DFT results

Formula  Space group  Theory  Result
Cs3AuHF  P21/m  r²SCAN+rVV10  H-site Vzz -0.021 ×10²¹ V/m²; electric field gradient asymmetry η at the hydrogen nucleus 0.56; abs(CQ) for H 0.0015 MHz; maximum hydrogen nuclear quadrupole resonance (NQR) frequency 0.0013 MHz; F-site Vzz -0.28 ×10²¹ V/m²; electric field gradient asymmetry η at the fluorine nucleus 0.84
Rb2CsBP2  C2/c, #15  r²SCAN+rVV10  P-site Vzz -2.15 ×10²¹ V/m²; electric field gradient asymmetry η at the phosphorus nucleus 0.08
RhLaSi2  Cmcm, #63  DFT (r2SCAN)  La-site Vzz 3.85 ×10²¹ V/m²; electric field gradient asymmetry η at the lanthanum nucleus 0.50; abs(CQ) for La 19.2 MHz; maximum lanthanum nuclear quadrupole resonance (NQR) frequency 4.00 MHz; Rh-site Vzz -1.93 ×10²¹ V/m²; electric field gradient asymmetry η at the rhodium nucleus 0.84
Rb2La2PuO6  C2/m  r²SCAN+U  Rb-site Vzz -7.54 ×10²¹ V/m²; electric field gradient asymmetry η at the rubidium nucleus 0.02; abs(CQ) for Rb 24.3 MHz; maximum rubidium nuclear quadrupole resonance (NQR) frequency 12.2 MHz; La-site Vzz 24.1 ×10²¹ V/m²; electric field gradient asymmetry η at the lanthanum nucleus 0.08
Ni2CaSb2  P4/nmm, #129  DFT (r2SCAN)  Ca-site Vzz 0.59 ×10²¹ V/m²; electric field gradient asymmetry η at the calcium nucleus 0.00; abs(CQ) for Ca 0.581 MHz; maximum calcium nuclear quadrupole resonance (NQR) frequency 0.125 MHz
C6H12CuN6O10  P-1, #2  r²SCAN+U+rVV10  Cu-site Vzz -19.4 ×10²¹ V/m²; electric field gradient asymmetry η at the copper nucleus 0.20; abs(CQ) for Cu 103 MHz; maximum copper nuclear quadrupole resonance (NQR) frequency 51.9 MHz
IrHfGe  Pnma, #62  DFT (r2SCAN)  Hf-site Vzz -9.82 ×10²¹ V/m²; abs(CQ) for Hf 801 MHz; maximum hafnium nuclear quadrupole resonance (NQR) frequency 169 MHz; Ge-site Vzz 0.54 ×10²¹ V/m²
In2Ti3S8  C2/m  DFT (r2SCAN)  In-site Vzz 5.57 ×10²¹ V/m²; electric field gradient asymmetry η at the indium nucleus 0.20; abs(CQ) for In 104 MHz; maximum indium nuclear quadrupole resonance (NQR) frequency 17.3 MHz
ZrIrZn  Cmcm  DFT (r2SCAN)  Zr-site Vzz 6.73 ×10²¹ V/m²; electric field gradient asymmetry η at the zirconium nucleus 0.45; abs(CQ) for Zr 28.6 MHz; maximum zirconium nuclear quadrupole resonance (NQR) frequency 8.28 MHz; Zn-site Vzz 9.66 ×10²¹ V/m²; electric field gradient asymmetry η at the zinc nucleus 0.27
Mn2PaSi2C  P4/mmm, #123  DFT (r2SCAN)  Mn-site Vzz -2.80 ×10²¹ V/m²; electric field gradient asymmetry η at the manganese nucleus 0.60; abs(CQ) for Mn 22.4 MHz; maximum manganese nuclear quadrupole resonance (NQR) frequency 6.32 MHz; Si-site Vzz 2.29 ×10²¹ V/m²; electric field gradient asymmetry η at the silicon nucleus 0.23
BiFe2GaO6  C2/c  r²SCAN+U  Ga-site Vzz -11.3 ×10²¹ V/m²; electric field gradient asymmetry η at the gallium nucleus 0.58; abs(CQ) for Ga 46.8 MHz; maximum gallium nuclear quadrupole resonance (NQR) frequency 24.7 MHz
V4GaCu3O14  P1, #1  r²SCAN+U  Ga-site Vzz 4.02 ×10²¹ V/m²; electric field gradient asymmetry η at the gallium nucleus 0.42; abs(CQ) for Ga 16.6 MHz; maximum gallium nuclear quadrupole resonance (NQR) frequency 8.55 MHz
Ca6SbO8  Fm-3m, #225  DFT (r2SCAN)  Ca-site Vzz 2.28 ×10²¹ V/m²; electric field gradient asymmetry η at the calcium nucleus 0.52; abs(CQ) for Ca 2.25 MHz; maximum calcium nuclear quadrupole resonance (NQR) frequency 0.469 MHz; Sb-site Vzz 0.00 ×10²¹ V/m²
BiAl2La5  I4/mcm, #140  DFT (r2SCAN)  Al-site Vzz 0.73 ×10²¹ V/m²; electric field gradient asymmetry η at the aluminum nucleus 0.65; abs(CQ) for Al 2.60 MHz; maximum aluminum nuclear quadrupole resonance (NQR) frequency 0.727 MHz; Bi-site Vzz -0.72 ×10²¹ V/m²; electric field gradient asymmetry η at the bismuth nucleus 0.00
Mo2WTe6  P3m1, #156  r²SCAN+rVV10  W-site Vzz -19.8 ×10²¹ V/m²; electric field gradient asymmetry η at the tungsten nucleus 0.00
C20H13BrO2S  P-1, #2  r²SCAN+rVV10  S-site Vzz -19.6 ×10²¹ V/m²; electric field gradient asymmetry η at the sulfur nucleus 0.19; abs(CQ) for S 32.8 MHz; maximum sulfur nuclear quadrupole resonance (NQR) frequency 16.5 MHz; Br-site Vzz 73.6 ×10²¹ V/m²; electric field gradient asymmetry η at the bromine nucleus 0.06